DFT results

Crystal, Symmetry, System, Theory, Result
Nb2Ta2Ti, C2/m, -, r²SCAN, density of states at the Fermi level 1.55 per eV per atom
Ba3Ga2O6, I4/mmm, -, r²SCAN, conduction-band effective mass 0.42 m_e
Rh2HfSi2, I4/mmm, -, r²SCAN, number of electrons in occupied 5d states per Hf atom 2.9; occupied Hf 5d band center relative to the Fermi level -2.91 eV; number of electrons in occupied 4d states per Rh atom 8.4; occupied Rh 4d band center relative to the Fermi level -3.69 eV; number of electrons in occupied 3p states per Si atom 2.9; occupied Si 3p band center relative to the Fermi level -4.61 eV
PtPdLa2O6, C2/m, -, r2SCAN shifted to the HSE06 gap, "refractive index nearly perpendicular to (100) at a wavelength of 589 nm 2.48; n (E ∥ b, λ = 589 nm) 2.60; refractive index at 8° from [001] at a wavelength of 589 nm 2.65"
Si2Ge3C, Imm2, (001)-plane biaxial strain: +1%, MACE-MPA-0 (machine-learned potential), strain energy 0.969 meV/atom; average of the two in-plane principal stresses (tension taken as positive) 0.869 GPa
C13H8AgF3N4O3S2, P-1, -, r2SCAN+rVV10, bulk elastic modulus 24 GPa
VTiO4, Cmmm, -, r2SCAN+U, density 4.45 g/cm3; decomposition energy ΔE_d (compound minus competing phases) 25 meV/atom
Zn11Sc, I4_1/amd, -, r²SCAN, density of states at the Fermi level 0.22 per eV per atom